Computed values

Formula	Symmetry	Functional	Result
CuBrCl	#8	r2SCAN+U+rVV10	unit-cell volume 138.1 Å³; number of formula units Z 2
Bi$_2$SeTe$_2$	#160	LDA	unit-cell volume (hexagonal axes, Z = 3) 464.6 Å³
HfZr$_3$NbN$_5$	#44	PBEsol	unit-cell volume 229.0 Å³; number of formula units Z 2
SrCaCu$_2$Al$_6$	#38	r2SCAN+rVV10	unit-cell volume 388.6 Å³; number of atoms in the cell 20
Ru$_2$HfGe$_2$	#139	rVV10	unit-cell volume 173.0 Å³; number of formula units Z 2
NbP	Fm-3m	PBE	unit-cell volume (Z = 4) 130.3 Å³
TiIrGe	#187	TPSS	unit-cell volume 44.97 Å³; number of atoms in the cell 3
Y$_2$ZrN$_3$	#164	r²SCAN	unit-cell volume (Z = 1) 81.60 Å³
InAl3P4	Amm2	MACE-MPA-0 (machine-learned potential)	unit-cell volume 353.7 Å³; number of formula units Z 2
Li$_8$HfO$_6$	#148	PET-MAD-S 1.6+D3(BJ) (machine-learned potential)	unit-cell volume (hexagonal axes) 385.7 Å³; number of formula units Z 3
V3Ni	Pm-3n	PET-OMAD-S (machine-learned potential)	unit-cell volume (8 atoms) 97.51 Å³; volume per atom 12.19 Å³
MgHg4SSe4	R3m	LDA	unit-cell volume (hexagonal axes) 810.2 Å³; number of formula units Z 3; volume per atom 27.01 Å³